At the DFT-r2SCAN level, Cd on the Al site (Cd_{Al}) in Al2Sr3As4 (C2/c) (1 of 8 replaced) shows a unit cell dimension a of 13.62 Å, a unit-cell parameter b of 10.54 Å, a lattice parameter c of 6.825 Å, an average of the 4 shortest interatomic distances from the doping site of 2.670 Å and a relative change in volume per atom of 0.836 %. At the DFT-r2SCAN level, CoIrMoW (Pmmm) (+2.4% biaxial strain parallel to (001)) shows a volume per atom of 14 Å³ per atom.